First-principles data

formula  space group  functional  result
Sc2ZrSnN  P4/mmm  r²SCAN  volume of the unit cell 88.95 Å³; number of atoms in the cell 5
triclinic Sr$_{2}$MgZn$_{2}$Sn$_{2}$(PO$_{4}$)$_{4}$  P1  r²SCAN  volume of the conventional unit cell (27 atoms) 400.7 Å³
InGa2AlAs4  P3m1  r2SCAN+D3(BJ)  volume of the conventional unit cell 190.6 Å³; number of formula units Z 1
orthorhombic Sc$_{5}$SbP$_{4}$  Immm  MACE-MPA-0 (machine-learned potential)  cell volume V 401.4 Å³; number of atoms in the cell 20
monoclinic hafnium tantalum titanium nitride HfTa$_{2}$TiN$_{2}$  Pm  HSE06  unit cell volume (6 atoms) 80.17 Å³; volume per atom 13.36 Å³
monoclinic indium gallium aluminum phosphide In$_{6}$GaAlP$_{8}$  Pm  PET-OMAD-S (machine-learned potential)  cell volume V 385.5 Å³; number of atoms in the cell 16
monoclinic La$_{2}$Mn$_{2}$C$_{2}$N  C2/m  r²SCAN  volume of the conventional unit cell 202.9 Å³; number of formula units Z 2
CdO  Fm-3m  r2SCAN+rVV10  unit-cell volume (Z = 4) 103.0 Å³; volume per atom 12.87 Å³
tetragonal indium aluminum antimonide InAlSb$_{2}$  P-4m2  RPBE  unit cell volume 136.6 Å³; number of formula units Z 1
FeCo6Ni2  C2/m  PBEsol  unit cell volume 188.3 Å³; number of formula units Z 2
tetragonal potassium silver selenide KAgSe  P4/nmm  HSE06  cell volume (Z = 2) 158.8 Å³
Bi2Te  P-3m1  rev-vdW-DF2  unit cell volume 316.8 Å³; number of atoms in the cell 9; volume per atom 35.20 Å³
monoclinic strontium scandium antimonide Sr$_{3}$Sc$_{3}$Sb$_{4}$  C2/m  r²SCAN  volume of the unit cell (20 atoms) 622.4 Å³; volume per atom 31.12 Å³
hexagonal tantalum tungsten nitride Ta$_{2}$WN$_{3}$  P-6  PW91  unit-cell volume 68.45 Å³; number of formula units Z 1
rutile titanium dioxide  -  LDA+U  unit-cell volume (Z = 2) 62.32 Å³
rhombohedral lithium promethium dysprosium selenide Li$_{4}$PmDy$_{3}$Se$_{8}$  R-3m  r²SCAN  unit-cell volume (hexagonal axes, 48 atoms) 1126 Å³; volume per atom 23.46 Å³
trigonal Bi$_{2}$GeN$_{2}$O$_{2}$  P-3m1  vdW-DF-C09  unit cell volume 123.2 Å³; number of atoms in the cell 7
Mg3ZnS2Te2  R3m  HSE06  volume of the conventional unit cell (hexagonal axes, 24 atoms) 644.7 Å³
CuBiTeCl2  Cmcm  vdW-DF-cx  unit-cell volume 492.6 Å³; number of atoms in the cell 20
tetragonal calcium tin selenide Ca$_{3}$SnSe$_{4}$  P4/mmm  HISS  conventional cell volume (8 atoms) 212.4 Å³
Pt4GeHf  P-6m2  PET-MAD-S 1.6 (machine-learned potential)  volume of the conventional unit cell 97.69 Å³; number of atoms in the cell 6
rhombohedral sodium cobalt vanadium oxide Na$_{2}$CoV$_{3}$O$_{8}$  R3c  PBE+U  cell volume V (hexagonal axes) 989.5 Å³; number of formula units Z 6
Au2BrCl  Pmmn  r2SCAN+rVV10  unit cell volume 206.4 Å³; number of formula units Z 2
tetragonal ZnGa$_{2}$SiP$_{4}$  I-42m  r2SCAN+SOC  conventional cell volume (Z = 2) 313.2 Å³
SnGeO3  Cm  PBE  volume of the unit cell (20 atoms) 301.5 Å³
rhombohedral manganese hafnium oxide MnHfO$_{3}$  R-3  r²SCAN  unit-cell volume (hexagonal axes, Z = 6) 363.0 Å³
NbCo2Sb  Fm-3m  PBEsol  unit cell volume (Z = 4) 224.3 Å³
BaSrNCl  R3m  PET-OMAD-S (machine-learned potential)  volume of the unit cell (hexagonal axes) 294.4 Å³; number of formula units Z 3
tetragonal indium antimonide  I4$_{1}$/amd  vdW-DF-cx  unit cell volume (8 atoms) 221.0 Å³
tetragonal zirconium disulfide  P4$_{2}$/nmc  PBEsol  volume of the conventional unit cell (Z = 2) 120.1 Å³
Ca3La3Sn2  Pmmm  PBE  unit cell volume 266.8 Å³; number of atoms in the cell 8
orthorhombic Hg$_{4}$S$_{3}$Te  Amm2  PET-MAD-S 1.6 (machine-learned potential)  unit-cell volume 454.1 Å³; number of formula units Z 2; volume per atom 28.38 Å³